DFT results

1. orthorhombic Ge2ON2(110)/monoclinic As2Te3(001): r2SCAN+rVV10 work of separation 0.69 J/m², shortest distance across 1.85 Å, interface dipole 1.13 eV
2. NiAs-type TiAs(10-11) surface, outermost layer a half layer of Ti, subsurface As: r2SCAN surface energy 1.52 J/m²
3. orthorhombic HgCd2SeS2 (space group No. 36): GW (G0W0 from r2SCAN) theoretical least direct gap 1.50 eV, quasiparticle weight at valence top 0.75, quasiparticle weight at conduction bottom 0.78, theoretical band gap with spin-orbit coupling 1.46 eV, theoretical least direct gap with spin-orbit coupling 1.46 eV
4. monoclinic SrMnN2 (space group No. 14): r2SCAN mean spins with what they induce (Mn) 2.3 μB
5. amorphous Ge39Si10S51: r2SCAN with HSE06's shift (remark: a learned potential made the glass) refractive index at 1550 nm 2.957
6. MgHgZnTe3 (space group Pmm2): LDA (remark: doubtful: it includes the strain energy of another functional's geometry) energy of formation -0.44 eV per atom
7. cubic Laves phase HfZn2: derived from the RPA on formation and cohesion (on r2SCAN's orbitals) formation energy of a compound per Zn atom by the RPA -0.26 eV
8. orthorhombic Pd4PtZn3 (space group No. 47): r2SCAN volume 14.4 Å³ per atom
9. cubic Na3TeF (space group No. 221), -0.8% biaxial strain in the (001) plane: HSE06 lowest optical phonon at the zone centre (negative if imaginary) 109.0 cm⁻¹
10. C-type VP3O9 (space group No. 9): r2SCAN+U net moment 0.15 μB per atom
11. cubic Ta5CuS (space group No. 216): r2SCAN energy of formation -0.30 eV per atom
12. Li2AlF5 (space group P4/mmm): PBEsol mean electron mass 0.70 electron masses
13. rhombohedral KTlO2(10-11) surface (space group No. 166), outermost layer a half layer of K, subsurface O: r2SCAN theoretical gap at face 1.15 eV
14. tetragonal LaCuOTe (space group No. 129), mobile holes (h⁺): r2SCAN with spin–orbit coupling Seebeck coefficient at 900 K (doping 1e+18 per cm³) 625 μV/K, Seebeck coefficient at 900 K (doping 1e+19 per cm³) 429 μV/K, Seebeck coefficient at 900 K (doping 1e+20 per cm³) 243 μV/K, Seebeck coefficient at 900 K (doping 1e+21 per cm³) 104 μV/K
15. tetragonal SrScGa2 (space group No. 123): r2SCAN mean Bader basin volume (Sr) 20.3 Å³, mean Bader basin volume (Sc) 12.8 Å³, mean Bader basin volume (Ga) 30.1 Å³
16. hexagonal Mg3Y3Zn2Al(10-10) surface (space group No. 189), 19.7 Å film: r2SCAN+SOC work function 3.19 eV
17. C12H8Br2N4Ni (space group Pnnm): r2SCAN+rVV10 electrons per atom (filled shells, Ni 3d) 8.4, band centre from the valence band top (filled shells, Ni 3d) -1.90 eV, electrons per atom (filled shells, C 2p) 2.6, band centre from the valence band top (filled shells, C 2p) -5.53 eV, electrons per atom (filled shells, N 2p) 3.5, band centre from the valence band top (filled shells, N 2p) -4.46 eV
18. monoclinic SiAs, at 600 K: r2SCAN+rVV10 cubic forces at classical thermal displacements percent of harmonic 20, four phonon percent of heat carrying phonons scattering 12, tunnelling percent of conductivity 1
19. hexagonal MgSc2SiO6 (space group No. 187): r2SCAN energy of formation -3.23 eV per atom
20. TiCrCo (space group Amm2): r2SCAN resistivity times mean free path along worst axis 22.2 ×10⁻¹⁶ Ω m², spin polarisation of current -7 %
21. trigonal AuGaP2Se6 (space group No. 163): rMS-RPBEl (remark: doubtful: it includes the strain energy of another functional's geometry) energy of formation -0.05 eV per atom
22. rhombohedral Pt6ZnGa8 (space group No. 148): r2SCAN interband ε2 (3 eV) 15, interband ε2 (5 eV) 7.5
23. tetragonal Ag2MgSnTe4 (space group No. 121), electron carriers: r2SCAN with spin–orbit coupling (remark: The undoped crystal's own electrons and holes change the coefficient by 10 μV/K or more up to 10¹⁸ per cm³ at 600 K and up to 10¹⁹ at 900 K, and the second set's often at heavier doping and lower temperature too. Those values hang on the gap, and on giving electrons and holes the same relaxation time. r2SCAN usually makes a gap too narrow. HSE06 gives these bands a gap of 0.64 eV) Seebeck coefficient at 300 K (doping 1e+18 per cm³) -198 μV/K, Seebeck coefficient at 300 K (doping 1e+19 per cm³) -110 μV/K, Seebeck coefficient at 300 K (doping 1e+20 per cm³) -74 μV/K, Seebeck coefficient at 300 K (doping 1e+21 per cm³) -28 μV/K
24. tetragonal Pd3Cu (space group No. 139): r2SCAN magnetisation 0.13 T, spin polarisation at Fermi level -50 %
25. monoclinic MgZn5O6 (space group No. 6), Cu dopant on a Zn site (CuZn) (site 3 of 5), 1 in 10: PBEsol net spin moment of the cell 1 μB, largest spin moment on one atom 0.554 μB
26. orthorhombic MnUO4 (space group No. 74): r2SCAN+U mean electron mass 10.00 electron masses
27. monoclinic Al2Ga4Te3S3 (space group No. 8): r2SCAN+D3(BJ) hole mass (harmonic mean over directions) 0.576 m_e
28. V2Ga5 on ZnO(10-10): r2SCAN interface energy -0.05 J/m²
29. trigonal CsFeMo2O8 (space group No. 147), neutral vacant O site (VO) (4-fold site), 36-atom cell: r2SCAN (remark: not the ground state) mean outward shift of the defect site's first shell of neighbours 0.202 Å, largest shift of a host atom 0.253 Å
30. CaP3 (space group P-1), electrons: HSE06 with spin–orbit coupling Seebeck coefficient at 600 K (doping 1e+18 per cm³) -252 μV/K, Seebeck coefficient at 600 K (doping 1e+19 per cm³) -193 μV/K, Seebeck coefficient at 600 K (doping 1e+20 per cm³) -69 μV/K
31. tetragonal Cd5Cu (space group No. 123), on the lattice of Au5Cu: rVV10 density of states within about 0.2 eV of the Fermi level 0.316 states/eV per atom
32. trigonal AcCrMoO6 (space group No. 149): r2SCAN+U energy above hull 38 meV/atom, density 6.32 g/cm³, formation energy with spin-orbit coupling -2.666 eV/atom